Simulation summary

Crystal, Symmetry, System, Method, Surface ionization energy [eV]
KMgSbCl6, P312, "(11-20) surface plane, 6.7 Å film", DFT (PBEsol), 7.13